DFT results

At the r²SCAN level, amorphous SiO₂/largely crystalline HfO₂ with a layer of Zr-Ti oxide containing 75% Zr and 25% Ti (remark: a learned potential made the glass) shows a V_th shift of -0.047 V, a change in thickness on adding the layer of 2.596 angstrom and an excess energy per cation over the crystalline oxide of 0.326 eV. According to r²SCAN, amorphous SiO2/largely crystalline HfO2 with an oxide layer of 75% Pm and 25% Eu (remark: a learned potential made the glass) has a V_th shift of -0.500 V, a change in thickness on adding the layer of 2.676 angstrom and an excess energy per cation over the crystalline oxide of -0.230 eV.